InSe in R-3
functional: r2SCAN+rVV10
unit-cell volume (hexagonal axes): 2519 Å³
number of formula units Z: 36

PdAl2 in Fm-3m
functional: PBE
unit cell volume (Z = 4): 210.4 Å³
volume per atom: 17.54 Å³

CaMgSb2 in I4/mmm
functional: PBEsol
unit cell volume: 426.9 Å³
number of atoms in the cell: 16

Rh2CoAl3 in P4/mmm
functional: HSE06
unit cell volume (6 atoms): 76.35 Å³
volume per atom: 12.73 Å³

YSc4InN6 in Cm
functional: PET-OMAD-S (machine-learned potential)
unit cell volume: 285.8 Å³
number of formula units Z: 2
volume per atom: 11.91 Å³

Bi2Po2Te in Pnma
functional: r2SCAN+rVV10
unit cell volume (Z = 4): 735.2 Å³

TaWMo2P4 in P3m1
functional: PBEsol
unit cell volume (8 atoms): 128.3 Å³
volume per atom: 16.04 Å³

InCrF6 in R-3
functional: r2SCAN
unit-cell volume (hexagonal axes): 312.2 Å³
number of atoms in the cell: 24

TiNbCo4 in F-43m
functional: r2SCAN
cell volume V: 303.8 Å³
number of formula units Z: 4

SrFe12O19 in P63/mmc
functional: r2SCAN+U
unit-cell volume (64 atoms): 695.0 Å³
volume per atom: 10.86 Å³

TaCo2Ru in P4/mmm
functional: r2SCAN
cell volume V (4 atoms): 50.70 Å³
volume per atom: 12.67 Å³

ZnSi3 in P-6m2
functional: HISS
unit-cell volume: 57.71 Å³
number of atoms in the cell: 4

YSc2ZrN4 in I4/mmm
functional: r2SCAN
cell volume V (16 atoms): 197.6 Å³

ilmenite CdTiO3
functional: r2SCAN
conventional cell volume (hexagonal axes, 30 atoms): 357.5 Å³

CsAlTe2 in I4/mcm
functional: PET-MAD-S 1.6 (machine-learned potential)
cell volume (16 atoms): 601.9 Å³
volume per atom: 37.62 Å³

C8H14O6S2 in P-1
functional: PBEsol+D3
unit-cell volume (30 atoms): 250.9 Å³

Mg3Al2Si3O12 in Ia-3d
functional: r2SCAN
volume of the conventional unit cell: 1499 Å³
number of atoms in the cell: 160

NaBrCl2 in P63/mmc
functional: LDA
unit cell volume (Z = 2): 223.6 Å³
volume per atom: 27.95 Å³

ScGa2AlO6 in R3
functional: MACE-MPA-0 (machine-learned potential)
unit cell volume (hexagonal axes): 302.7 Å³
number of formula units Z: 3

krutaite (CuSe2)
functional: r2SCAN
unit cell volume (Z = 4): 229.9 Å³

Tb2NiRh2 in Cmce
functional: r2SCAN
unit cell volume (Z = 4): 376.6 Å³

CsInSe in C2/m
functional: AM05
conventional cell volume: 496.8 Å³
number of atoms in the cell: 12
volume per atom: 41.40 Å³

Nb6MoW3 in Amm2
functional: PET-MAD-S 1.6 (machine-learned potential)
unit cell volume: 345.4 Å³
number of formula units Z: 2
volume per atom: 17.27 Å³

ThTe3 in P21/m
functional: optB88-vdW
volume of the unit cell (Z = 2): 288.6 Å³